* Cs2Rb in P42/mnm: DFT-r2SCAN volume of the unit cell (30 atoms) 3424 Å³
* YRe2SiC in Cmcm: PET-OMat-S (machine-learned potential) volume of the unit cell (20 atoms) 314.3 Å³
* V9C2N4 in P-3c1: DFT-r2SCAN volume of the unit cell 295.8 Å³, number of atoms in the cell 30
* BaMg2S3 in P-3m1: DFT-PBEsol volume of the unit cell 129.9 Å³, number of formula units Z 1
* Sc2FePd in P4/mmm: DFT-PBEsol volume of the unit cell (Z = 1) 63.19 Å³, volume per atom 15.80 Å³
* TiTa2W2C5 in Imm2: DFT-r2SCAN volume of the unit cell (20 atoms) 212.9 Å³, volume per atom 10.64 Å³
* B2AsBi in P-4m2: DFT (LDA) volume of the unit cell (4 atoms) 64.89 Å³, volume per atom 16.22 Å³
* CaRhAl5 in P4/mmm: DFT-r2SCAN volume of the unit cell (7 atoms) 126.6 Å³, volume per atom 18.09 Å³